DFT results

Within HSE06 + SOC, Ag₂BaGeSe₂S₂ (space group #5) is found to have a Seebeck coefficient α (undoped, direction of maximum σ, T = 600 K) of -158 μV/K, a Seebeck coefficient α (undoped, direction of maximum σ, T = 900 K) of -88 μV/K, an intrinsic thermopower along the second most conductive direction at 600 K of -3 μV/K, an intrinsic thermopower along the second most conductive direction at 900 K of 20 μV/K, an intrinsic Seebeck coefficient along the least conductive principal axis at 600 K of -374 μV/K and an intrinsic Seebeck coefficient along the least conductive principal axis at 900 K of -266 μV/K.